Q: What does PET-OMat, harmonic (on a structure that the potential relaxed and DFT didn't) give for Ba2Ni3C6 [P-3m1]?
A: The edge ratio ν_high/ν_low of the lowest-lying vibrational band gap predicted by an ML potential (1 for a gapless spectrum) is 1, the zero-point energy from a machine-learned potential is 93.6 meV per atom, the vibrational entropy at 298 K by a learned potential is 254 J/(mol K) and the harmonic heat capacity at 298 K by a learned potential is 182 J/(mol K).

Task: estimate the PBEsol result for B2 ScCu [Pm-3m, cubic].
Answer: direction-averaged CLTE at 300 K 13.21 ×10⁻⁶ K⁻¹, average Grüneisen parameter at 300 K 1.609, molar heat capacity at constant pressure and 300 K 49.52 J/(mol K) and entropy S at T = 298.15 K 74.06 J/(mol K)